Li4Ca2MgSi2N6 (C2/m, No. 12)
functional: r2SCAN meta-GGA
remark: without LO-TO splitting
top optical phonon: 839 cm-1

Ag2PbSiS2Se2 (C2, No. 5)
functional: DFT (PBEsol)
remark: without LO-TO splitting
top optical phonon: 497 cm-1